First-principles data

Calculations on Lu2MgO4 (Fd-3m, #227) with PET-OMat-S+D3(BJ) (machine-learned potential) yield a volume of the unit cell (Z = 8) of 748.6 Å³. With HSE06, we obtain for lithium tungstate (P21/c, #14) a conventional cell volume of 387.0 Å³ and a number of formula units Z of 4. With r2SCAN, we obtain for Ta5As4 (I4/m, #87) a unit-cell volume of 333.4 Å³ and a number of formula units Z of 2. With r2SCAN, we obtain for U4ReOsAl6 (P-3m1) (remark: doubtful) a unit cell volume of 225.0 Å³ and a number of atoms in the cell of 12. With PBE, we obtain for PbGaNb6 (Pm-3, #200) a unit cell volume (8 atoms) of 146.5 Å³. Calculations on SrPd2Ge2 (I4/mmm) with r²SCAN+rVV10 yield a conventional cell volume of 195.8 Å³ and a number of formula units Z of 2. Calculations on SnW3Se3Te5 (Pm, #6) with PBE+D3(BJ) yield a unit cell volume (Z = 1) of 287.9 Å³. Calculations on Bi4Pb7Se13 (C2/m, #12) with AM05 yield a unit-cell volume of 1393 Å³ and a number of formula units Z of 2. With AM05, we obtain for ZnCdS2 (P3m1, #156) a cell volume V of 89.86 Å³, a number of formula units Z of 1 and a volume per atom of 22.46 Å³. With HSE06, we obtain for Sn (P43212) a unit cell volume of 368.2 Å³, a number of atoms in the cell of 12 and a volume per atom of 30.69 Å³. With r²SCAN+rVV10, we obtain for C10H12AgF4N2NbO3 (Cmme, #67) a volume of the unit cell of 1393 Å³ and a number of atoms in the cell of 132. With BLYP, we obtain for Mg2GeSe4 (Fd-3m, #227) a cell volume (56 atoms) of 1403 Å³ and a volume per atom of 25.06 Å³. With PBE, we obtain for Sn2TlCs2 (C2/c, #15) a unit-cell volume of 2086 Å³, a number of formula units Z of 8 and a volume per atom of 52.15 Å³. Calculations on Ti3N (P6322) with GFN1-xTB (tight binding) yield a unit cell volume of 109.6 Å³ and a number of formula units Z of 2. With PBE+rVV10L, we obtain for Hf2N2O (Cmc21, #36) a cell volume V (20 atoms) of 402.3 Å³. With PBEsol, we obtain for Ag2CdGeSe4 (I-4) a volume of the conventional unit cell of 411.2 Å³ and a number of atoms in the cell of 16. With r2SCAN, we obtain for WAl2CN2 (R3m, #160) a volume of the unit cell (hexagonal axes, Z = 6) of 375.5 Å³ and a volume per atom of 10.43 Å³. With SCAN, we obtain for NbSiCSn (Pmn21) a volume of the unit cell (Z = 2) of 126.2 Å³ and a volume per atom of 15.77 Å³. Calculations on AlRh2Sc (Fm-3m, #225) with r2SCAN yield a unit-cell volume (Z = 4) of 236.5 Å³. With PBE, we obtain for CrLi2O3 (C2/c, #15) a unit-cell volume of 244.4 Å³ and a number of atoms in the cell of 24. Calculations on CClN (R3m, #160) with rVV10 yield a unit-cell volume (hexagonal axes) of 172.0 Å³ and a number of formula units Z of 3. Calculations on InSn (P63/mmc) with MACE-MPA-0 (machine-learned potential) (remark: doubtful: it relaxed to a cell whose proportions differ from the given one's by over 8%) yield a unit-cell volume (4 atoms) of 118.8 Å³. Calculations on boron antimonide (P42/mnm, #136) with LDA yield a unit-cell volume (8 atoms) of 145.8 Å³. Calculations on Sn5SSe2Te2 (R3m, #160) with LDA yield a volume of the conventional unit cell (hexagonal axes) of 808.9 Å³ and a number of formula units Z of 3. With MS1, we obtain for InAuPt2 (P4/mmm, #123) a volume of the conventional unit cell of 65.22 Å³ and a number of formula units Z of 1. With r2SCAN, we obtain for D022 Ni3Mo a unit cell volume of 92.48 Å³ and a number of formula units Z of 2. Calculations on Al2NiRu (P4/mmm, #123) with r2SCAN yield a cell volume V (Z = 1) of 50.41 Å³. With r2SCAN, we obtain for CaNa2Si3B3 (P63/mcm, #193) a unit cell volume of 283.1 Å³ and a number of atoms in the cell of 18. With GFN1-xTB (tight binding), we obtain for Al4P3As (R3m) a cell volume (hexagonal axes) of 515.2 Å³, a number of formula units Z of 3 and a volume per atom of 21.47 Å³. Calculations on Cu4Mg4As3P (I4mm, #107) with r2SCAN yield a volume of the conventional unit cell of 385.2 Å³ and a number of atoms in the cell of 24. Calculations on Fe3Al (Fm-3m) with r2SCAN yield a cell volume of 193.6 Å³, a number of atoms in the cell of 16 and a volume per atom of 12.10 Å³. With SevenNet-l3i5 (machine-learned potential), we obtain for CuCo (P-6m2, #187) a unit-cell volume of 22.85 Å³ and a number of formula units Z of 1.